Computed values

Formula & Space group & Theory & F_vib including zero-point energy at 50 K [meV atom⁻¹] & F_vib including zero-point energy at 100 K [meV atom⁻¹] & F_vib including zero-point energy at 200 K [meV atom⁻¹] & F_vib including zero-point energy at 298 K [meV atom⁻¹] & F_vib including zero-point energy at 600 K [meV atom⁻¹] & F_vib including zero-point energy at 1000 K [meV atom⁻¹] \\
\hline
Rb2CaMnF6 & Fm-3m & r2SCAN+U & 35 & 31 & 12 & -18 & -150 & -384 \\